Computed values

We ran DFT (r2SCAN) on Ca5Si3 in I4/mcm (remark: metallic, and in good metals electrons carry most of the heat) and found that its bulk-to-shear modulus ratio is 1.37, its longitudinal wave speed c_L is 6.23 km/s, its speed of sound (transverse waves) is 3.79 km/s, its mean acoustic wave velocity is 4.19 km/s, its Θ_D is 416 K and its minimum lattice thermal conductivity κ_min is 0.85 W m-1 K-1.